First-principles data

| Crystal | Space group | System | Functional | Index of refraction n(λ → ∞) at the independent-particle level | Δn(ω→0) in the IPA |
|---|---|---|---|---|---|
| Ag4(AsO4)Cl | #4 | gap: HSE06, wavelength: 589, thickness: 500 | r2SCAN+rVV10 with independent particles and HSE06's gap, at long wavelengths | 2.15 | 0.039 |
| LiSrN | #129 | gap: HSE06, wavelength: 589, thickness: 500 | r2SCAN+rVV10 with independent particles and HSE06's gap, at long wavelengths | 2.41 | 0.063 |
| NaAgS | #129 | gap: G0W0, wavelength: 589, thickness: 500 | r2SCAN with independent particles and G0W0's gap, at long wavelengths | 2.37 | 0.038 |
| TlAu(CN)4 | #12 | gap: HSE06, wavelength: 589, thickness: 500 | r2SCAN with independent particles and HSE06's gap, at long wavelengths | 1.75 | 0.294 |
| orthorhombic As2O5 | - | gap: G0W0, wavelength: 230, thickness: 500 | r2SCAN with independent particles and G0W0's gap, at long wavelengths | 1.76 | 0.020 |